First-principles data

Formula	Symmetry	Method	Result
AlAs4GaIn8P6	P1, No. 1	PBE	cell volume 527.6 Å³; number of formula units Z 1; volume per atom 26.38 Å³
CaF8Mg3	Pm-3m, No. 221	PBE	cell volume 136.0 Å³; number of formula units Z 1
AuCu2Hf3In3	I-4m2, No. 119	r²SCAN	cell volume (Z = 2) 367.7 Å³
Mn3O6Y	Pmc21, No. 26	r²SCAN	cell volume 206.8 Å³; number of formula units Z 2
AuS4Ta	I4/mcm, No. 140	rev-vdW-DF2	cell volume 449.3 Å³; number of formula units Z 4; volume per atom 18.72 Å³
n = 2 Ruddlesden–Popper O7Sr3Ti2	-	r2SCAN0	cell volume (Z = 2) 304.1 Å³; volume per atom 12.67 Å³
ZnAlGaSiAs4	I-4	r²SCAN	cell volume 354.3 Å³; number of formula units Z 2
Ag2CuTaTe4	P-42m, No. 111	r²SCAN	cell volume 247.1 Å³; number of formula units Z 1; volume per atom 30.89 Å³
Ba2ZnAlGe2	P-6m2	PBE	cell volume 170.7 Å³; number of atoms in the cell 6; volume per atom 28.45 Å³
Mg3NiPd12	P4/mmm, No. 123	r²SCAN	cell volume (16 atoms) 238.1 Å³
ilmenite-type MgGeO3	R-3	r2SCANh	cell volume (hexagonal axes) 288.0 Å³; number of atoms in the cell 30
Al2C3Ti5 MAX phase	-	r²SCAN	cell volume (hexagonal axes, Z = 3) 394.5 Å³
Ra2S6U	P42/nmc, No. 137	r2SCAN+rVV10	cell volume 488.5 Å³; number of atoms in the cell 18
Ag2BGaO4	I-4, No. 82	r²SCAN	cell volume (Z = 2) 180.7 Å³; volume per atom 11.29 Å³
Cl6CsKPb2	P4/mmm, No. 123	PBEsol	cell volume 351.8 Å³; number of formula units Z 1
CdHgTe2	R3m, No. 160	HSE06+D3	cell volume (hexagonal axes) 401.3 Å³; number of formula units Z 3